Calculations on orthorhombic PdF4(100) covered by hexagonal SrPd5(0001) with r²SCAN+rVV10 (remark: this method failed a lab check: work of separation) yield an interfacial work of separation of 2.42 J/m².
Calculations on MoMn4Ru (space group F-43m) with r2SCAN yield an ε2^inter(3 eV) of 27 and an ε2^inter(5 eV) of 11.
Calculations on K5BaNbAs4 (space group Cc) with r²SCAN+rVV10 yield a Ba-site Vzz of -10.7 ×10²¹ V/m², a Ba-site field-gradient asymmetry parameter of 0.24, an abs(CQ) for Ba of 61.1 MHz, a maximum barium nuclear quadrupole resonance (NQR) frequency of 30.9 MHz, a Nb-site Vzz of -1.22 ×10²¹ V/m² and a Nb-site field-gradient asymmetry parameter of 0.92.
With r²SCAN+U shifted to the HSE06 gap, we obtain for LiPbCrO4 (space group Imma) a computed offset of the absorption onset above the band gap of 0.36 eV, an E_onset (direct absorption, α = 10/μm) of 3.49 eV, an α_direct at λ = 589 nm of 0.00 per μm and a photovoltaic efficiency limit of a 0.5 μm film from direct optical transitions of 8.9 %.
With r²SCAN+rVV10 shifted to the HSE06 gap, we obtain for NaHgNpCl6 (space group P312) a RI (long-wavelength limit) of 2.49, an electronic part of the relative permittivity (εel) of 6.19, a real refractive index (589 nm) of 1.68, a Δn(λ → ∞) of 0.071, a birefringence at 589 nm of 0.070 and an E_onset (direct absorption, α = 1/μm) of 1.07 eV.
With r²SCAN+rVV10, we obtain for cubic PbSe(110) covered by monoclinic SrNb2O6(010) an interfacial work of separation of 0.551 J/m², a shortest interatomic distance across the interface of 2.62 Å and an interface dipole (ID) of -0.361 eV.
With r²SCAN + SOC, we obtain for n-type carriers in SnS (space group Cmcm) (remark: The undoped crystal's own electrons and holes change the coefficient by 10 μV/K or more up to 10¹⁸ per cm³ at 900 K, and the second set's often at heavier doping and lower temperature too. Those values hang on the gap, and on giving electrons and holes the same relaxation time. r2SCAN usually makes a gap too narrow. HSE06 gives these bands a gap of 1.31 eV) a maximum S²σ/τ at 600 K for abs(S) ≥ 100 μV/K of 18 ×10¹⁰ W/(m K² s) and a maximum S²σ/τ at 900 K for abs(S) ≥ 100 μV/K of 38 ×10¹⁰ W/(m K² s).
Calculations on Na2CdSiO4 (space group Pc) with r2SCAN yield a density of 3.80 g/cm3, an energy relative to competing phases of 5 meV per atom and an energy of cohesion of 4.62 eV atom⁻¹.
With r2SCAN, we obtain for BaCr2S3 (space group Cmcm) a logarithmic derivative of the magnetic moment with respect to volume of 0.68 and a bulk modulus B of 34.8 GPa.
In experiments on Ni3Ga (Pm-3m), the saturation moment per atom is 0.122 μB (doped with 1 at.% Fe; printed per Fe atom, magnetization). Calculations on L12 Ni3Ga with mBEEF yield a magnetization M of 0.2 μB/atom.
With r²SCAN+U, we obtain for BaV2F8 (space group C2/m) a mean-field ordering temperature of 44 K, a θCW of -21 K, a magnon energy bandwidth of 14 meV, a speed of the fastest magnons of 5.0 km s⁻¹ and a minimum spin-wave velocity of 0.57 km s⁻¹.
Calculations on CsKFe2Cl8 (space group C2/m) with r²SCAN+U+rVV10 shifted to the HSE06 gap yield a RI (long-wavelength limit) of 1.69, an electronic part of the relative permittivity (εel) of 2.86, a real refractive index (589 nm) of 1.74, a Δn(λ → ∞) of 0.032, a birefringence at 589 nm of 0.038 and an Abbe number of 17.
Calculations on n-type carriers in scheelite-type LuVO4 with r²SCAN + SOC yield a thermopower at 600 K for a doping level of 1e+18 cm⁻³ of -724 μV K⁻¹, a thermopower at 600 K for a doping level of 1e+19 cm⁻³ of -526 μV K⁻¹, a thermopower at 600 K for a doping level of 1e+20 cm⁻³ of -331 μV K⁻¹ and a thermopower at 600 K for a doping level of 1e+21 cm⁻³ of -159 μV K⁻¹.
Calculations on GaMoO4F (space group P4/nmm) (under 8 GPa) with PBEsol yield a mean atomic volume of 12 Å³/atom.
With r2SCAN, we obtain for L21 Ni2HfGa an optical reflectivity R at 450 nm of 36 %, an optical reflectivity R at 550 nm of 49 %, an optical reflectivity R at 633 nm of 46 % and an optical reflectivity R at 650 nm of 44 %.
Calculations on half-Heusler TiIrAs (under 2 GPa) with LDA yield a min. optical phonon freq. at Γ (imag. as negative) of 215.8 1/cm.
With PBEsol, we obtain for Au2AsPO8 (space group C2) (ε_[010] = +2.4%, uniaxial) a computed electronic band gap of 1.9 eV.
With r2SCAN, we obtain for NbPd9Au2 (space group P4/mmm) a Nb-site Vzz of -1.19 ×10²¹ V/m², a Nb-site field-gradient asymmetry parameter of 0.00, an abs(CQ) for Nb of 9.20 MHz and a maximum niobium nuclear quadrupole resonance (NQR) frequency of 1.53 MHz.
Calculations on TiAlSb (space group I4/mmm) with r2SCAN yield an average interband ε₂ between 800 and 2500 nm of 21.
Calculations on W2SO5 (space group P4mm) (under biaxial strain of +1.5% in the (110) plane) with PBE0 yield a mean atomic volume of 20 Å³/atom.
With HSE06 + SOC, we obtain for holes in C16H6O8Pb2 (space group C2/m) a thermopower at 300 K for a doping level of 1e+18 cm⁻³ of 602 μV K⁻¹, a thermopower at 300 K for a doping level of 1e+19 cm⁻³ of 404 μV K⁻¹, a thermopower at 300 K for a doping level of 1e+20 cm⁻³ of 205 μV K⁻¹ and a thermopower at 300 K for a doping level of 1e+21 cm⁻³ of 32 μV K⁻¹.
With r²SCAN+U, we obtain for NiGaF6 (space group R-3) (T/K = 300) a phonon frequency below which 50% of the heat is carried of 82 1/cm and a phonon frequency below which 90% of the heat is carried of 222 1/cm.
With r2SCAN, we obtain for La2Mg5 (space group Ibam) an optical reflectivity R at 450 nm of 59 %, an optical reflectivity R at 550 nm of 62 %, an optical reflectivity R at 633 nm of 64 % and an optical reflectivity R at 650 nm of 63 %.
Calculations on PuPtH6 (space group R-3m) with HSE06 yield a computed electronic band gap of 0.0 eV.